First-principles data

* P2_13 PtAl(100) grown on P4_2/nmc HfO2(001): r2SCAN+rVV10 shortest nearest-neighbour distance across the interface 1.82 Å, interface dipole Δ 0.30 eV
* Pm-3m YPd3(100) grown on P2_13 RuSi(100): r2SCAN+rVV10 shortest nearest-neighbour distance across the interface 2.31 Å, interface dipole Δ 0.08 eV
* I41md NbP(101) on Pmn21 AgCu2PS4(110): r2SCAN+rVV10 shortest nearest-neighbour distance across the interface 2.19 Å, interface dipole Δ -0.50 eV
* Fm-3m Au(100) grown on Cmce BaSiN2(010), lattice match 2: r2SCAN+rVV10 shortest nearest-neighbour distance across the interface 3.40 Å, interface dipole Δ 3.27 eV
* I4/mmm TiAl3(101) grown on Fm-3m Mg2Sn(110): r2SCAN+rVV10 shortest nearest-neighbour distance across the interface 2.55 Å, interface dipole Δ 0.48 eV
* Fm-3m Pt(111) grown on P6_3/m Si3N4(0001): r2SCAN+rVV10 shortest nearest-neighbour distance across the interface 2.07 Å, interface dipole Δ 0.06 eV
* Fd-3m LiZn(111) grown on Pbcn AlTaO4(010): r2SCAN+rVV10 shortest nearest-neighbour distance across the interface 1.89 Å, interface dipole Δ -0.39 eV
* Pnma Cr3C(010) grown on P2_1/c La2SiO5(010): r2SCAN+rVV10 shortest nearest-neighbour distance across the interface 1.84 Å, interface dipole Δ 1.79 eV
* P6/mmm TaB2(10-11) grown on F-43m InAs(110): r2SCAN+rVV10 shortest nearest-neighbour distance across the interface 2.08 Å, interface dipole Δ 0.26 eV
* P2_1/m ZrTe3(001) grown on Pnma YScO3(001): r2SCAN+rVV10 shortest nearest-neighbour distance across the interface 3.25 Å, interface dipole Δ -0.337 eV
* Fm-3m Al(111) grown on Fdd2 PdF4(100): r2SCAN+rVV10 shortest nearest-neighbour distance across the interface 1.70 Å, interface dipole Δ -6.44 eV
* R-3m NaErS2(10-14) on Fd-3m Si(100), fit 4: r2SCAN+rVV10 shortest nearest-neighbour distance across the interface 2.30 Å, interface dipole Δ -1.58 eV